DFT results

Within r2SCAN, hexagonal CaPd2Al in P6_3/mmc, #194 is found to have a main component Vzz of the EFG tensor at Ca of -2.83 ×10²¹ V/m², a ηQ(Ca) of 0.00, an absolute value of the nuclear quadrupole coupling constant of calcium of 2.79 MHz, a maximum calcium nuclear quadrupole resonance (NQR) frequency of 0.598 MHz, a main component Vzz of the EFG tensor at Pd of 3.11 ×10²¹ V/m² and a ηQ(Pd) of 0.00.